- Mg13In4Al12 (I-43m, #217): r2SCAN meta-GGA ρ 3.12 g/cm^3, crystal binding energy relative to isolated atoms 2.58 eV atom⁻¹, density of states at the Fermi level 0.404 per eV per atom
- Ti13Nb4O4N15 (P-3m1, #164): DFT (PBEsol) ρ 5.81 g/cm^3, decomposition energy (negative if stable) 50 meV atom⁻¹, density of states at the Fermi level 0.38 per eV per atom
- Ba2ZnP2 (Ibam, #72): r2SCAN meta-GGA ρ 4.65 g/cm^3, decomposition energy (negative if stable) -53 meV atom⁻¹, crystal binding energy relative to isolated atoms 3.57 eV atom⁻¹
- Ta5W4 (I4/mmm, #139): r2SCAN meta-GGA ρ 17.82 g/cm^3, decomposition energy (negative if stable) 8 meV atom⁻¹, crystal binding energy relative to isolated atoms 8.05 eV atom⁻¹, density of states at the Fermi level 0.78 per eV per atom
- FeNi4Sn4 (P6_3/mmc, #194): r2SCAN meta-GGA ρ 8.74 g/cm^3, decomposition energy (negative if stable) 68 meV atom⁻¹, crystal binding energy relative to isolated atoms 4.12 eV atom⁻¹, density of states at the Fermi level 0.39 per eV per atom
- Ba2Sr6In (Pm, #6): r2SCAN meta-GGA ρ 3.06 g/cm^3
- La2Rh3AgSn4 (P-4m2): r2SCAN meta-GGA ρ 8.63 g/cm^3
- amorphous Si53Al47 oxynitride with 7% N: r²SCAN+rVV10 (remark: a learned potential made the glass) mass density 2.67 g/cm^3
- LuMnGe2 (Pbam): r2SCAN meta-GGA ρ 8.65 g/cm^3, decomposition energy (negative if stable) -15 meV atom⁻¹, crystal binding energy relative to isolated atoms 4.38 eV atom⁻¹, density of states at the Fermi level 0.45 per eV per atom
- ZnNi2O4 (I4_1/a, #88): r²SCAN+U ρ 5.95 g/cm^3, decomposition energy (negative if stable) -20 meV atom⁻¹
- Bi2OF4 (R-3m): r²SCAN+rVV10 ρ 7.49 g/cm^3, decomposition energy (negative if stable) 130 meV atom⁻¹, crystal binding energy relative to isolated atoms 3.91 eV atom⁻¹
- CaMgMnP2 (P3m1, #156): r2SCAN meta-GGA ρ 2.91 g/cm^3, decomposition energy (negative if stable) 29 meV atom⁻¹, crystal binding energy relative to isolated atoms 3.80 eV atom⁻¹